Crystal; Space group; Case; Theory; Result
NaAgInF6; P42nm; -; r2SCAN shifted to the HSE06 gap; "calculated onset–gap separation (E_onset − E_gap) 0.01 eV; E_onset (direct absorption, α = 10/μm) 3.22 eV; absorption coefficient at 589 nm from direct transitions 0.00 per μm; ideal solar cell efficiency for a 0.5 μm thick absorber with direct absorption only 6.1 %"
indium antimonate; I41md, No. 109; -; HSE06; "calculated direct band gap 2.21 eV; calculated band gap with SOC 2.21 eV; calculated minimum direct band gap with spin-orbit coupling 2.21 eV"
Ga3AlN4; Pm, No. 6; calculated at 600 K; r2SCAN; "κph ∥ a 50 W/mK; κph ∥ b 66 W/mK; c-axis lattice thermal conductivity 52 W/mK"
Zn7CuO8; P4/mmm, No. 123; under biaxial strain of +2% in the (110) plane; r2SCAN; "unit cell dimension a 4.279 Å; c lattice constant 8.635 Å; calculated density 6.823 g/cc; average nearest-neighbor distance 2.139 Å; d_min(Cu–first shell) 2.138 Å; longest Cu bond length in the first coordination shell 2.140 Å"